First-principles data

At the r2SCAN meta-GGA level, WZr2TiN2 (tungsten zirconium titanium nitride) (Amm2) shows a formation energy of -1.10 eV per atom.